DFT results

Ba2SrMoO6 (space group P21/c) was studied in r2SCAN shifted to the HSE06 gap, where its refractive index at 589 nm (along b) equals 2.18, its refractive index at 589 nm (at 20° from c) equals 2.19 and its refractive index at 589 nm (at 15° from a) equals 2.20. CePtCl₆ (space group C2/m) was studied in r2SCAN+rVV10 shifted to the HSE06 gap, where its refractive index at 589 nm (along b) equals 2.12, its refractive index at 589 nm (at 3° from c) equals 2.52 and its refractive index at 589 nm (nearly perpendicular to the bc plane) equals 2.93. Within r2SCAN+rVV10 shifted to the HSE06 gap, VC₁₀N₂H₈F₃ (space group I222) is found to have a refractive index at 589 nm (along a) of 1.56, a refractive index at 589 nm (along b) of 1.83 and a refractive index at 589 nm (along c) of 2.19. CaAgBiTe3 (space group P21/m) was studied in r2SCAN shifted to the HSE06 gap with spin–orbit coupling, where its refractive index at 589 nm (at 24° from c) equals 3.89, its refractive index at 589 nm (along b) equals 4.02 and its refractive index at 589 nm (at 13° from a) equals 4.55. Within r2SCAN shifted to the HSE06 gap, PZT 80/20 (space group Cm) is found to have a refractive index at 589 nm (at 24° from a) of 2.34, a refractive index at 589 nm (at 25° from c) of 2.39 and a refractive index at 589 nm (along b) of 2.40. V₃SiS₆ (space group P6₃/mcm) was studied in r2SCAN shifted to the HSE06 gap, where its refractive index at 589 nm (across c) equals 4.42 and its refractive index at 589 nm (along c) equals 3.08. Within r2SCAN+rVV10 shifted to the HSE06 gap, Ba₂TeF₂ (space group I4/mmm) is found to have a refractive index at 589 nm (across c) of 2.20 and a refractive index at 589 nm (along c) of 2.09. Be(NO₃)₂·4H₂O (space group I4̄2d) was studied in r2SCAN+rVV10 shifted to the HSE06 gap, where its refractive index at 589 nm (across c) equals 1.59 and its refractive index at 589 nm (along c) equals 1.38. Within r2SCAN shifted to the HSE06 gap with spin–orbit coupling, Cs₄Li₂BiSb (space group P6̄m2) is found to have a refractive index at 589 nm (across c) of 2.70 and a refractive index at 589 nm (along c) of 3.01. ReS2O9Cl (space group P-1) was studied in r2SCAN+rVV10 shifted to the HSE06 gap, where its refractive index at 589 nm (at 32° from c) equals 1.82, its refractive index at 589 nm (at 52° from a) equals 1.92 and its refractive index at 589 nm (at 30° from b) equals 2.00. Within r2SCAN+U shifted to the HSE06 gap, ZnNiTiO(PO₄)₂ (space group Pnma) is found to have a refractive index at 589 nm (along a) of 1.86, a refractive index at 589 nm (along b) of 1.82 and a refractive index at 589 nm (along c) of 1.84. FrCuInF6 (space group Imma) was studied in r2SCAN shifted to the HSE06 gap, where its refractive index at 589 nm (along a) equals 1.52, its refractive index at 589 nm (along b) equals 1.47 and its refractive index at 589 nm (along c) equals 1.48.